First-principles data

formula	space group	method	result
CaPd12B4	Im-3	DFT-r2SCAN	principal component of the electric field gradient at the calcium site 0.00 ×10²¹ V/m²; principal component of the electric field gradient at the palladium site -2.35 ×10²¹ V/m²; quadrupole asymmetry parameter for palladium 0.20; magnitude of CQ(Pd) 37.4 MHz; frequency of the uppermost Pd NQR line 11.1 MHz; principal component of the electric field gradient at the boron site 0.09 ×10²¹ V/m²
Sc2FeGa3	P63/mmc	DFT-r2SCAN	principal component of the electric field gradient at the gallium site -7.69 ×10²¹ V/m²; quadrupole asymmetry parameter for gallium 0.34; magnitude of CQ(Ga) 31.8 MHz; frequency of the uppermost Ga NQR line 16.2 MHz
Gd3Ag2Al7	R-3m	DFT-r2SCAN	principal component of the electric field gradient at the silver site -2.94 ×10²¹ V/m²; quadrupole asymmetry parameter for silver 0.00
AgPdF5	Immm	DFT-r2SCAN	principal component of the electric field gradient at the silver site 8.85 ×10²¹ V/m²; quadrupole asymmetry parameter for silver 0.31